Compound; Functional; Result
CuGaO2, doped with 10^16 cm⁻³ Zn, grown at 1100 °C with anion share 1 and copper share 1; r²SCAN; "log10 of the p-type carrier density in 1/cm³ 20.16; log10 of the compensating charge density in e/cm³ 16.17; log10 of the solubility limit in cm⁻³ 20.92; dopant chemical potential relative to saturation -1.38 eV"
crystal of GaSe grown under hydrogen at 10^−2.5 bar, anion share 0.84 and a temperature of 900 °C, with cadmium doping of 10^17.56 per cm³; HSE06 defect energies in mass-action equilibrium; "log10 of the p-type carrier density in 1/cm³ 16.08; log10 of the compensating charge density in e/cm³ 15.56"